DFT results

CaLaAlO4 [#107]
functional: r2SCAN
remark: signs depend on the cell's orientation
piezoelectric stress coefficient (e15): -0.32 C/m²
piezoelectric stress coefficient (e31): 0.40 C/m²
piezoelectric stress coefficient (e33): -2.41 C/m²

pyrochlore Yb2Ge2O7, T/K = 300
functional: r2SCAN
median free path (heat carriers): 54 nm
median speed (heat carriers): 3.6 km/s
median lifetime (heat carriers): 17 ps

rankinite (Ca3Si2O7)
functional: r2SCAN
isochoric specific heat at 298 K: 0.731 J/(g K)

HgGaAlTe4 [#82]
functional: r2SCAN+rVV10
hole mass (in the ab plane): 0.61 m_e
hole mass (along c): 0.62 m_e

AuTaWTe5 [#12]
functional: r2SCAN+rVV10
volume: 26.4 Å³/atom

Fe7O4(PO4)4 [#2]
functional: r2SCAN+U
electrons per atom (filled shells, Fe 3d): 5.7
band centre from the valence band top (filled shells, Fe 3d): -6.05 eV
electrons per atom (filled shells, P 3p): 1.0
band centre from the valence band top (filled shells, P 3p): -6.54 eV
electrons per atom (filled shells, O 2p): 5.1
band centre from the valence band top (filled shells, O 2p): -4.05 eV

MgSbO2Cl [P21/m]
functional: r2SCAN+rVV10
calculated least direct gap: 4.07 eV
calculated band gap with spin-orbit coupling: 3.61 eV

Bi2IrO6 [#136]
functional: r2SCAN
width of the clear window above the lowest plasmon: 0.00 eV
width of the hyperbolic range of photon energy: 0.00 eV
chroma C*: 12
lightness L*: 51
redness a*: -6
yellowness b*: -10